Computed values

Formula  Symmetry  System  Method  Electronic permittivity with the gap widened to HSE06's  Static permittivity with the gap widened to HSE06's
Ra2AgBi  Fm-3m, No. 225  carriers: holes  PBEsol, with the gap widened to HSE06's  24.5  38.8